Calculated properties

Crystal, Symmetry, Theory, Remark, Bulk/shear modulus ratio, Longitudinal sound velocity [km/s], Transverse wave speed c_T [km/s], Debye velocity [km/s], Characteristic Debye temperature Θ [K], Minimum lattice thermal conductivity κ_min [W m⁻¹ K⁻¹]
Zr₄Ir₇Ge₆, No. 229, r²SCAN, "metallic, and in good metals electrons carry most of the heat", 2.01, 5.23, 2.86, 3.19, 376, 0.96